First-principles data

r2SCAN+rVV10 gives RbMoI4 (P21/m) a total spin moment per formula unit of 0.00 μB. r2SCAN+rVV10 gives BaThBr6 (C2/m) a total spin moment per formula unit of 0.00 μB. optPBE-vdW gives CoFe4Mn6Ge (#38) (remark: another spin order may be lower) a total spin moment per formula unit of 18.47 μB. r2SCAN+U gives VGa3O6 (#12) (remark: the magnetic order is undecided) a total spin moment per formula unit of 2.0 μB. PBEsol gives TiGe (Pnma) a total spin moment per formula unit of 0.00 μB. r2SCAN+rVV10 predicts that C14 Os2Pr (remark: 4f moments left out) has a total spin moment per formula unit of 0.00 μB. r2SCAN+D4 predicts that H4SeO3Cl2 (#1) has a total spin moment per formula unit of 0.00 μB. r2SCAN gives SnAgCa (#62) a total spin moment per formula unit of 0.00 μB. OFR2 gives L21 AlCo2Mn a total spin moment per formula unit of 4.01 μB. PBE+U predicts that AlCoGd4 (#216) (remark: another spin order may be lower) has a total spin moment per formula unit of 29.56 μB. PBE predicts that VCr2MgO6 (#146) has a total spin moment per formula unit of 1.0 μB. PBE predicts that Ni2CoSO6 (#146) (remark: another spin order may be lower) has a total spin moment per formula unit of 3.0 μB.